ordered Hf0.5Zr0.5O2 (space group Pc), Vac_Hf–Vac_O center, an ordered alloy by DFT-HSE06 (remark: the host may rearrange around v_Hf–v_O(+1); the host may rearrange around v_Hf–v_O(0)) => (+/0) thermodynamic transition level above the valence band edge 1.45 eV, (+/0) thermodynamic transition level below the conduction band edge 4.14 eV
chromatite (calcium chromate), point defect Ca_i by r²SCAN with HSE06 band edges (remark: further charges may be stable) => (2+/+) thermodynamic transition level above the valence band edge 2.46 eV, (2+/+) thermodynamic transition level below the conduction band edge 1.23 eV, (+/0) thermodynamic transition level above the valence band edge 3.11 eV, (+/0) thermodynamic transition level below the conduction band edge 0.58 eV
garnet-type Ca3Zn3Te2O12, point defect Sb_Te by r²SCAN with HSE06 band edges (remark: further charges may be stable) => (0/-) thermodynamic transition level above the valence band edge 1.19 eV, (0/-) thermodynamic transition level below the conduction band edge 3.04 eV
Tb3WO6(BO3) (space group P63), N on O's site, site 6c at 0.13 0.62 0.22 by r²SCAN with HSE06 band edges (remark: 4f levels left out) => (0/-) thermodynamic transition level above the valence band edge 1.98 eV, (0/-) thermodynamic transition level below the conduction band edge 2.89 eV
orthorhombic ordered Mg0.75Zn0.25O (space group Cmmm), point defect N_O, site 4h at 0.25 0 0.5 by DFT-HSE06 => (+/0) thermodynamic transition level above the valence band edge 1.10 eV, (+/0) thermodynamic transition level below the conduction band edge 4.19 eV, (0/-) thermodynamic transition level above the valence band edge 1.97 eV, (0/-) thermodynamic transition level below the conduction band edge 3.32 eV
rhombohedral YOF (space group R-3m), interstitial Ta by DD-RSH-CAM (remark: further charges may be stable) => (5+/3+) thermodynamic transition level above the valence band edge 3.73 eV, (5+/3+) thermodynamic transition level below the conduction band edge 4.80 eV, (3+/2+) thermodynamic transition level above the valence band edge 4.98 eV, (3+/2+) thermodynamic transition level below the conduction band edge 3.56 eV, (2+/+) thermodynamic transition level above the valence band edge 5.36 eV, (2+/+) thermodynamic transition level below the conduction band edge 3.18 eV
ZB gallium arsenide, Cu_Ga–Ga_As center by DFT-HSE06 (remark: Cu_Ga–Ga_As(+2) can rearrange into a lower defect; Cu_Ga–Ga_As can rearrange into a lower defect) => (2+/0) thermodynamic transition level above the valence band edge 0.45 eV, (2+/0) thermodynamic transition level below the conduction band edge 0.90 eV
orthorhombic SrCaZnP2 (space group Cmc21), point defect Vac_Ca by r²SCAN with HSE06 band edges => (0/-) thermodynamic transition level above the valence band edge 0.02 eV, (0/-) thermodynamic transition level below the conduction band edge 0.98 eV, (-/2-) thermodynamic transition level above the valence band edge 0.09 eV, (-/2-) thermodynamic transition level below the conduction band edge 0.92 eV
BeSnAsP (space group I212121), Li on Be's site by DFT-HSE06 => (0/-) thermodynamic transition level above the valence band edge 0.03 eV, (0/-) thermodynamic transition level below the conduction band edge 1.35 eV
tetragonal BaLa2ZnS5 (space group I4/mcm), point defect H_i by DFT-HSE06 => (+/-) thermodynamic transition level above the valence band edge 1.98 eV, (+/-) thermodynamic transition level below the conduction band edge 0.36 eV
non-crystalline WO3, point defect Cu_i, mean over sites by DFT-HSE06 (remark: this method failed its lab check; a learned potential made the glass) => (2+/+) thermodynamic transition level above the valence band edge 2.47 eV, (2+/+) thermodynamic transition level below the conduction band edge 1.30 eV
non-crystalline Si2N2O, point defect Br_N, mean over sites by DFT-r2SCAN (remark: the same calculation in HSE06 failed its lab check in oxides; a learned potential made the glass) => (2+/+) thermodynamic transition level above the valence band edge 0.82 eV, (+/0) thermodynamic transition level above the valence band edge 0.21 eV, (0/-) thermodynamic transition level above the valence band edge 2.88 eV, (2+/0) thermodynamic transition level above the valence band edge 0.51 eV
cubic cadmium telluride, point defect Cl_Te by r²SCAN+rVV10 with HSE06 band edges (remark: further charges may be stable) => (+/0) thermodynamic transition level above the valence band edge 1.56 eV, (+/0) thermodynamic transition level below the conduction band edge 0.01 eV [expt.: CdTe (F-43m): defect level below the conduction band = 14.48 meV (for Cl, donor, Te site, photoluminescence), defect level below the conduction band = 0.014 eV (for Cl, donor, Te site)]
monoclinic Cu2CdGeTe3S (space group Cm), point defect F_Te, site 2a at 0.63 0 0.19 by DD-RSH-CAM => (+/-) thermodynamic transition level above the valence band edge 0.76 eV, (+/-) thermodynamic transition level below the conduction band edge 0.13 eV
Ba5Si2N6 (space group P212121), N vacancy, site 4a at 0.16 0.74 0.71 by DD-RSH-CAM (remark: further charges may be stable) => (3+/2+) thermodynamic transition level above the valence band edge 1.16 eV, (3+/2+) thermodynamic transition level below the conduction band edge 1.68 eV, (2+/+) thermodynamic transition level above the valence band edge 1.50 eV, (2+/+) thermodynamic transition level below the conduction band edge 1.34 eV
rhombohedral YZnPO (space group R-3m), point defect Vac_Zn by DD-RSH-CAM (remark: further charges may be stable) => (2+/2-) thermodynamic transition level above the valence band edge 0.10 eV, (2+/2-) thermodynamic transition level below the conduction band edge 2.19 eV